Computed values

[DFT-r2SCAN] Ca2RhIrSb2 in Ibam: main component V_zz of the EFG tensor at Ca = -1.19 ×10²¹ V/m², quadrupole asymmetry parameter for calcium = 0.06, magnitude of C_Q(Ca) = 1.17 MHz, highest zero-field quadrupole resonance frequency of the Ca nuclei = 0.251 MHz, main component V_zz of the EFG tensor at Rh = 3.02 ×10²¹ V/m², quadrupole asymmetry parameter for rhodium = 0.79